We ran PET-MAD-S 1.6 (machine-learned potential) on ZrTa₂C₃ (C2/c) and found that its unit-cell volume (24 atoms) is 281.3 Å³ and its volume per atom is 11.72 Å³.

When RbH (P63/mmc) is calculated with PET-OMAD-S (machine-learned potential), the unit-cell volume is 102.8 Å³, the number of formula units Z is 2 and the volume per atom is 25.70 Å³.

When GaAl7Sb4As4 (Pmm2) is calculated with SevenNet-l3i5 (machine-learned potential), the unit-cell volume is 434.3 Å³, the number of formula units Z is 1 and the volume per atom is 27.15 Å³.

When HfZrTaTe₆ (Cm) is calculated with HSE06+D3(BJ), the unit-cell volume is 475.7 Å³ and the number of formula units Z is 2.

When Rb3LaBr6 (C2/m) is calculated with r²SCAN, the unit-cell volume is 862.5 Å³, the number of formula units Z is 2 and the volume per atom is 43.13 Å³.

When CdHg4STe4 (Imm2) is calculated with MACE-MPA-0+D3(BJ) (machine-learned potential), the unit-cell volume is 662.3 Å³, the number of atoms in the cell is 20 and the volume per atom is 33.12 Å³.

We ran PBEsol on SrMgPt₄Sn₂ (R3̄m) and found that its unit-cell volume (hexagonal axes, 24 atoms) is 474.8 Å³ and its volume per atom is 19.78 Å³.

When orthorhombic gadolinium ferrite is calculated with r2SCAN+U, the unit-cell volume is 230.8 Å³ and the number of atoms in the cell is 20.